First-principles data

Within BEEF-vdW, Ni7Cu3 intermetallic (#12) is found to have a volume of the conventional unit cell of 227.4 Å³ and a number of atoms in the cell of 20.

Within r²SCAN, Cu3PS4 (#121) is found to have a volume of the conventional unit cell (Z = 2) of 274.6 Å³ and a volume per atom of 17.16 Å³.

Within HSE06, SrHfO3 (strontium hafnium oxide) (#62) is found to have a volume of the conventional unit cell (Z = 4) of 271.4 Å³.

Within RPBE, ZnTe (F-43m) is found to have a volume of the conventional unit cell (8 atoms) of 246.0 Å³ and a volume per atom of 30.75 Å³.

Within HSE06, LiAcFeH6 (P3m1) is found to have a volume of the conventional unit cell (9 atoms) of 88.68 Å³.

Within r²SCAN, La2ScAlO6 (lanthanum scandium aluminum oxide) (#87) is found to have a volume of the conventional unit cell (Z = 2) of 240.6 Å³.

Within LDA, ScGeSbTe4 (#119) is found to have a volume of the conventional unit cell of 404.3 Å³ and a number of formula units Z of 2.

Within PET-OMAD-S (machine-learned potential), Ga4Al2Sb3P3 (P3m1) is found to have a volume of the conventional unit cell of 291.5 Å³ and a number of atoms in the cell of 12.

Within r²SCAN+rVV10, TlSbO3 (#182) is found to have a volume of the conventional unit cell (20 atoms) of 344.2 Å³.

tetragonal H4NBr was studied in vdW-DF2, where its volume of the conventional unit cell equals 142.2 Å³, its number of formula units Z equals 2 and its volume per atom equals 11.85 Å³.

Within r²SCAN+D3(BJ), α-BeCl2 (#72) is found to have a volume of the conventional unit cell of 259.1 Å³ and a number of formula units Z of 4.

Within PBEsol, Th2IrN2 (thorium iridium nitride) (#139) is found to have a volume of the conventional unit cell (Z = 2) of 163.5 Å³.

Within r²SCAN, half-Heusler YAuSn is found to have a volume of the conventional unit cell of 300.5 Å³ and a number of formula units Z of 4.

Within PBEsol, iodargyrite (AgI) is found to have a volume of the conventional unit cell (4 atoms) of 134.1 Å³.

Ba2BiCu3O6 (barium bismuth copper oxide) (#123) was studied in r²SCAN, where its volume of the conventional unit cell (12 atoms) equals 181.1 Å³.

Within PBEsol, ZrTa2C2 (Immm) is found to have a volume of the conventional unit cell of 136.8 Å³ and a number of atoms in the cell of 10.